Computed values

crystal & space group & theory & remark & total magnetic moment [μB/formula unit] \\
\hline
Na$_2$TiO$_3$ & Fddd, #70 & r²SCAN+rVV10 & - & 0.00 \\
LaVI$_5$O$_{16}$ & P2$_1$/c, #14 & SCAN & - & 1.00 \\
Ca$_2$MnBr$_6$ & C2/m, #12 & rVV10 & other calculations of this phase find no net moment & 5.00 \\
Rb3CoO3 & P21/c & PBE+U & - & 0.00 \\
CoCu & Fd-3m & DFT (PBE) & another spin order may be lower & 1.59 \\
Fr2LiCeBr6 & Fm-3m & r²SCAN+U & - & 1.0 \\
Li$_2$BaTa$_2$O$_7$ & I4/mmm, #139 & DFT (r2SCAN) & - & 0.00 \\
Li$_3$InMn$_4$Sn$_4$ & I4mm, #107 & DFT (r2SCAN) & another spin order may be lower & 15.66 \\
Mn$_6$AlSi & P4/mmm, #123 & DFT (r2SCAN) & - & 3.03 \\
Nb9C8S2 & P-6m2 & DFT (PBE) & - & 0.00 \\
Cs2UI6 & Fm-3m & PBEsol+U & other calculations of this phase find no net moment & 2.00 \\
HoFe3C2 & P6/mmm & mBEEF & another spin order may be lower & 5.75 \\
Ca$_2$PtN$_2$ & Immm, #71 & DFT (r2SCAN) & - & 0.00 \\
LaFeSe$_3$ & Pm$\bar{3}$m, #221 & HSE03 & another spin order may be lower & 4.66 \\
MnV$_2$S$_4$ & P$\bar{1}$, #2 & hybrid DFT (HSE06) & not the ground state & 0.00 \\
MnRuRhGa & R3m, #160 & hybrid DFT (HSE06) & - & 0.00 \\
Tl2US3 & P21/m & r²SCAN+rVV10 & - & 0.00 \\
ScTaON2 & C2/m & DFT (r2SCAN) & - & 0.00 \\
La$_2$CdO$_4$ & Fd$\bar{3}$m, #227 & DFT (r2SCAN) & - & 0.00 \\
B$_2$O$_3$ & I$\bar{4}$3d, #220 & DFT (r2SCAN) & - & 0.00 \\
Co$_5$Al$_2$Cu & P3m1, #156 & DFT-LDA & another spin order may be lower & 5.59 \\
NdPd3H4 & Cmm2 & r²SCAN+rVV10 & 4f moments left out & 0.00 \\
LuFe$_2$O$_4$ & R$\bar{3}$m, #166 & LAK & in its own antiferromagnetic order & 0.00 \\
Ni$_{12}$RhGe$_3$ & P4/mmm, #123 & DFT (r2SCAN) & - & 5.07 \\
alpha-Li$_3$AlH$_6$ & - & DFT (r2SCAN) & - & 0.00 \\
orthorhombic La$_2$Ti$_2$O$_7$ & Cmc2$_1$, #36 & DFT (r2SCAN) & - & 0.00 \\
Tl$_2$UO$_4$ & I4/mmm, #139 & DFT (r2SCAN) & - & 0.00 \\
Na$_2$PO$_3$ & C2/m, #12 & DFT (r2SCAN) & - & 0.00 \\
Y2Ge & P-62m & DFT (PBEsol) & the magnetic order is undecided & 0.00 \\
TcFe$_2$Co & Cmcm, #63 & DFT (PBEsol) & - & 0.00 \\
Sc$_6$RhPd$_2$ & Immm, #71 & DFT (r2SCAN) & - & 0.29 \\
AgCoP & P4/nmm, #129 & DFT (r2SCAN) & another spin order may be lower & 0.63 \\